{"formula": "MgCa4O5", "sg": "R-3m, No. 166", "xc": "HSE", "net magnetic moment [μB/formula unit]": 0.00}
{"formula": "Si3B3N7", "sg": "R3, No. 146", "xc": "r²SCAN", "total magnetic moment per formula unit [μB]": 0.00}
{"formula": "CaAlSnN3", "sg": "Pmc21", "xc": "HSE", "magnetic moment per formula unit [μB]": 0.00}
{"formula": "Cs8Sb2O9", "sg": "C2/m", "xc": "r²SCAN", "total magnetic moment [μB per formula unit]": 0.00}
{"formula": "Al3Cr2Nb4C3", "sg": "C2/c, No. 15", "xc": "r²SCAN", "magnetic moment [μB per formula unit]": 0.00}
{"formula": "Co15Fe4Mn", "sg": "P4/mmm, No. 123", "xc": "SOGGA", "remark": "another spin order may be lower", "magnetic moment per formula unit [μB]": 37.16}
{"formula": "Cu3NiTi", "sg": "Cm, No. 8", "xc": "r²SCAN", "net moment per formula unit [μB]": 0.00}
{"formula": "V2Mn3Ca2Ba7O20", "sg": "R-3m, No. 166", "xc": "r2SCAN+U", "magnetic moment per formula unit [μB]": 0.00}